DFT results

With EAM (force field), we obtain for CoPd3Fe3 (space group R3m) an elastic stiffness constant C44 of 46.02 GPa, an isotropic Poisson ratio (VRH) of 0.360, a polycrystalline longitudinal elastic wave velocity v_l of 4.887 km s⁻¹, a v_t (polycrystal) of 2.285 km s⁻¹ and a Debye temperature Θ_D from the average sound velocity of 325.3 K.
Calculations on Co2Si2Ge (space group P-3m1) with SevenNet-0 (machine-learned potential) yield an elastic stiffness constant C44 of 20.63 GPa, an isotropic Poisson ratio (VRH) of 0.402, a polycrystalline longitudinal elastic wave velocity v_l of 5.254 km s⁻¹, a v_t (polycrystal) of 2.128 km s⁻¹ and a Debye temperature Θ_D from the average sound velocity of 306.6 K.
With PET-OMat-S (machine-learned potential), we obtain for CrPt5 (space group P4/mmm) an elastic stiffness constant C44 of 81.18 GPa, an isotropic Poisson ratio (VRH) of 0.345, a polycrystalline longitudinal elastic wave velocity v_l of 4.102 km s⁻¹, a v_t (polycrystal) of 1.995 km s⁻¹ and a Debye temperature Θ_D from the average sound velocity of 271.0 K.
With PET-OMAD-S (machine-learned potential), we obtain for ordered Mg0.8Zn0.2Se (space group R3m) an elastic stiffness constant C44 of 11.08 GPa, an isotropic Poisson ratio (VRH) of 0.368, a polycrystalline longitudinal elastic wave velocity v_l of 4.303 km s⁻¹, a v_t (polycrystal) of 1.967 km s⁻¹ and a Debye temperature Θ_D from the average sound velocity of 224.6 K.
With PET-OMat-S (machine-learned potential), we obtain for Nb7Cu (space group I4/mmm) an elastic stiffness constant C44 of 13.17 GPa, an isotropic Poisson ratio (VRH) of 0.429, a polycrystalline longitudinal elastic wave velocity v_l of 4.777 km s⁻¹, a v_t (polycrystal) of 1.687 km s⁻¹ and a Debye temperature Θ_D from the average sound velocity of 219.2 K.
Calculations on Ac2SeTeF2 (space group P-3m1) with SevenNet-l3i5 (machine-learned potential) yield an elastic stiffness constant C44 of 23.90 GPa, an isotropic Poisson ratio (VRH) of 0.287, a polycrystalline longitudinal elastic wave velocity v_l of 3.412 km s⁻¹, a v_t (polycrystal) of 1.864 km s⁻¹ and a Debye temperature Θ_D from the average sound velocity of 211.1 K.
Calculations on ordered Be3Cd0.5Hg0.5Te4 (space group F-43m) with DFT (PBEsol) yield an elastic stiffness constant C44 of 35.07 GPa, a median energy of optical excitations of 4.620 eV, an isotropic Poisson ratio (VRH) of 0.280, a polycrystalline longitudinal elastic wave velocity v_l of 4.009 km s⁻¹, a v_t (polycrystal) of 2.216 km s⁻¹ and a Debye temperature Θ_D from the average sound velocity of 251.5 K.
With PET-MAD-S 1.6 (machine-learned potential), we obtain for TiMo2Ru (space group I4/mmm) an elastic stiffness constant C44 of 71.30 GPa, an isotropic Poisson ratio (VRH) of 0.292, a polycrystalline longitudinal elastic wave velocity v_l of 5.602 km s⁻¹, a v_t (polycrystal) of 3.035 km s⁻¹ and a Debye temperature Θ_D from the average sound velocity of 406.2 K.
Calculations on BeZn2SeTe2 (space group P3m1) with PET-OMAD-S (machine-learned potential) yield an elastic stiffness constant C44 of 24.41 GPa, an isotropic Poisson ratio (VRH) of 0.280, a polycrystalline longitudinal elastic wave velocity v_l of 4.139 km s⁻¹, a v_t (polycrystal) of 2.287 km s⁻¹ and a Debye temperature Θ_D from the average sound velocity of 262.6 K.